Simulation summary

r²SCAN + SOC predicts that Cd2Cl7K3 (No. 139) has a hole-band spin splitting of 0.00 meV, a k-linear spin-splitting coefficient of the valence band of 0.00 eV Å, a conduction-band spin splitting of 0.00 meV and a spin-splitting coefficient α for conduction electrons of 0.00 eV Å.